Calculated properties

crystal; space group; system; theory; remark; cell volume per atom [A^3/atom]
LaNb3O6; P6322; -; r2SCAN; -; 13.6
monoclinic Zr4Al2S; C2/m; -; r²SCAN+rVV10; -; 19.9
cubic ScNi4Au; F-43m; +3.6% axial strain in the [111] direction; r²SCAN+SOC; -; 13.0
rhombohedral Ba2CaSbO6; R-3; -; r2SCAN; -; 15.3
tetragonal AgPbFeF6; P42nm; -; r²SCAN+U; -; 16.1
orthorhombic TiTaNi2Si2; Amm2; -; r2SCAN; -; 13.5
orthorhombic Fe6NiRh5; Immm; -; r2SCAN; -; 13.1
trigonal Hf4TaSe5Te5; P3m1; -; r²SCAN+rVV10; -; 27.4
La4Y4Bi3Sb; I4mm; -; SevenNet-l3i5 (machine-learned potential); -; 32.1
Nb3WFe2; P4/mmm; -; MACE-MPA-0 (machine-learned potential); -; 15.5
orthorhombic MnPbSeTe; Pmn21; -; rVV10; not the ground state; 31.1
orthorhombic SrAu2SnSe4; I222; under 8 GPa; r2SCAN; -; 23.9